Bi2 Mg1 Sn1 (space group R3m, #160) was studied in r2SCAN meta-GGA, where its unit cell volume (hexagonal axes) equals 447.3 Å³ and its number of formula units Z equals 3.